C$_{8}$H$_{14}$O$_{6}$ in P2$_{1}$, #4 / r2SCAN+rVV10 / distance to the next valence band: 0.00 eV